amorphous La0.72Si0.28Ox by r2SCAN (remark: a learned potential made the glass) → zero-frequency dielectric constant 19.419